Calculated properties

MgOs2O6 (P42/mnm, tetragonal) was studied in r2SCAN, where its total spin moment per formula unit equals 0.00 μB.